First-principles data

beta-strontium cyanamide; GGA-PBEsol; conventional cell volume (hexagonal axes, 12 atoms) 203.2 Å³
TiTaRuAl5 (space group P4/mmm); SevenNet-l3i5 (machine-learned potential); conventional cell volume 123.5 Å³; number of formula units Z 1; volume per atom 15.44 Å³
platinum; MEAM (force field); conventional cell volume (4 atoms) 60.12 Å³
La2CrCo3P4 (space group P-4m2, no. 115); r2SCAN meta-GGA (remark: doubtful); conventional cell volume 156.9 Å³; number of atoms in the cell 10
Ir2CuZn (space group P4mm, no. 99); HSE06 hybrid DFT; conventional cell volume (Z = 1) 54.27 Å³; volume per atom 13.57 Å³
L12 ZrIr3 (space group Pm-3m, no. 221); revPBE; conventional cell volume 63.58 Å³; number of formula units Z 1; volume per atom 15.90 Å³
La2Bi3Ga3O12 (space group P63); HSE06 hybrid DFT; conventional cell volume 674.0 Å³; number of atoms in the cell 40
Sc3RhPt2 (space group Cmmm, no. 65); r2SCAN meta-GGA; conventional cell volume (Z = 4) 416.2 Å³
Mg2MoWSe8 (space group C2, no. 5); vdW-DF-cx; conventional cell volume 598.3 Å³; number of formula units Z 2; volume per atom 24.93 Å³
FeCoSb2 (space group P-3m1, no. 164); r2SCAN meta-GGA; conventional cell volume (Z = 1) 70.96 Å³
VPd7 (space group I4/mmm); GFN1-xTB (tight binding); conventional cell volume 238.2 Å³; number of atoms in the cell 16; volume per atom 14.89 Å³
CuInAl4Se8 (space group C2, no. 5); r2SCAN meta-GGA; conventional cell volume (28 atoms) 693.8 Å³
VTiCN (space group R3m, no. 160); vdW-DF2; conventional cell volume (hexagonal axes, 12 atoms) 118.5 Å³
WP2O7 (space group P21, no. 4); r²SCAN+U; conventional cell volume 277.2 Å³; number of formula units Z 2
Rb3Zn2As3 (space group Amm2, no. 38); r2SCAN meta-GGA; conventional cell volume 499.5 Å³; number of formula units Z 2
Y2Sc2C3 (space group C2/m, no. 12); r2SCAN meta-GGA; conventional cell volume 247.4 Å³; number of formula units Z 2
CaAlCH (space group R-3m); r2SCAN meta-GGA; conventional cell volume (hexagonal axes, Z = 6) 305.0 Å³
ZrTi2Ru (space group P4/mmm, no. 123); GGA-PBEsol; conventional cell volume (4 atoms) 66.22 Å³
Cd2O(SO4) (space group C2/m, no. 12); r²SCAN+D4; conventional cell volume (Z = 4) 480.3 Å³
HgZn3S4 (space group P-4m2, no. 115); r2SCAN meta-GGA; conventional cell volume (8 atoms) 168.3 Å³
SnGe4Pb (space group P3m1); GGA-PBE; conventional cell volume (6 atoms) 178.6 Å³
MgZnSc4O8 (space group F-43m); rigid-ion Morse (force field); conventional cell volume 667.9 Å³; number of atoms in the cell 56
Sc2OsB2 (space group Immm, no. 71); r2SCAN meta-GGA; conventional cell volume 128.0 Å³; number of atoms in the cell 10
cadmium sulfite (space group P21/c, no. 14); r2SCAN meta-GGA; conventional cell volume (20 atoms) 277.6 Å³
Sc5Au2Sb (space group I4/mcm, no. 140); r2SCAN meta-GGA; conventional cell volume 699.2 Å³; number of atoms in the cell 32
FeCo3Ni4 (space group I4/mmm); r2SCAN meta-GGA; conventional cell volume (16 atoms) 171.7 Å³
yttrium orthoaluminate (space group R-3c, no. 167); GGA-PBEsol; conventional cell volume (hexagonal axes, 30 atoms) 303.6 Å³; volume per atom 10.12 Å³
BaSrO2 (space group P4/mmm, no. 123); GGA-PBEsol; conventional cell volume (4 atoms) 75.53 Å³
Zr2ZnAl (space group I4/mmm); r2SCAN meta-GGA; conventional cell volume 150.4 Å³; number of atoms in the cell 8
Ga4As3N (space group Pm-3m, no. 221); BEEF-vdW; conventional cell volume (Z = 1) 143.6 Å³
δ-YH2 (space group Fm-3m); GGA-PBEsol; conventional cell volume (Z = 4) 136.9 Å³; volume per atom 11.41 Å³
Ta5AlC6 (space group C2/m, no. 12); r2SCAN meta-GGA; conventional cell volume 260.6 Å³; number of atoms in the cell 24